Computed values

Task: estimate the r2SCAN+rVV10 result for triclinic UI₄Br [P1̄, #2].
Answer: energy above hull 11 meV/atom, cohesive energy 3.21 eV/atom, density 5.44 g/cm³ and formation energy with spin-orbit coupling -1.014 eV/atom

Task: estimate the r2SCAN+rVV10 result for tetragonal Hg₂SiS₄ [I4̄2m, #121].
Answer: energy above hull 12 meV/atom, cohesive energy 3.11 eV/atom, density 5.47 g/cm³ and formation energy with spin-orbit coupling -0.456 eV/atom

Q: What does r2SCAN give for 6H-zinc monoselenide [P6₃mc, #186]?
A: The energy above hull is 0.0 meV/atom, the cohesive energy is 2.85 eV/atom and the density is 5.27 g/cm³.
When ZnSe (F-43m) is measured, the cohesive energy is 2.58 eV per atom (heats of formation). When ZnSe (zincblende, F-43m) is measured, the density is 5.27 g/cm³.

Task: estimate the r2SCAN result for K4P2O7 [P63/mmc].
Answer: energy above hull 23 meV/atom, cohesive energy 4.74 eV/atom and density 2.43 g/cm³
Experimentally, K4P2O7 (phase not stated) has a density of 2.33 g/cm³.

Task: estimate the r2SCAN+rVV10 result for monoclinic C₁₂H₁₀O₄PbS₂ [C2/c, #15].
Answer: energy above hull 269 meV/atom, cohesive energy 4.95 eV/atom, density 2.54 g/cm³ and formation energy with spin-orbit coupling -0.232 eV/atom

Q: What does r2SCAN+rVV10 give for C14H15NO2 [P21]?
A: The energy above hull is 168 meV/atom, the cohesive energy is 4.96 eV/atom and the density is 1.46 g/cm³.

Q: What does r2SCAN give for monoclinic Ca₃Cu₃(AsO₄)₄ [P2₁/c, #14]?
A: The energy above hull is 7 meV/atom, the cohesive energy is 4.68 eV/atom and the density is 4.19 g/cm³.

Q: What does r2SCAN give for x-calcium orthosilicate?
A: The energy above hull is 16 meV/atom, the cohesive energy is 6.20 eV/atom and the density is 2.88 g/cm³.
Experimentally, Ca2SiO4 (β, P21/c) has a density of 3.27 g/cm³ (298 K).

Task: estimate the r2SCAN+U+rVV10 result for monoclinic KMnTiCl₆ [C2/c, #15].
Answer: energy above hull 9 meV/atom and density 2.43 g/cm³

Task: estimate the r2SCAN+rVV10 result for monoclinic VC₁₀O₆N₃H₈ [C2, #5].
Answer: energy above hull 183 meV/atom, cohesive energy 5.32 eV/atom and density 1.95 g/cm³

Task: estimate the r2SCAN+rVV10 result for tetragonal NaAgPo [P4/nmm, #129].
Answer: energy above hull 0.0 meV/atom, cohesive energy 2.74 eV/atom, density 7.05 g/cm³ and formation energy with spin-orbit coupling -0.430 eV/atom

Task: estimate the r2SCAN result for monoclinic K₃Ca₂BiO₆ [C2/m, #12].
Answer: energy above hull 0.0 meV/atom, cohesive energy 4.25 eV/atom, density 4.42 g/cm³ and formation energy with spin-orbit coupling -2.038 eV/atom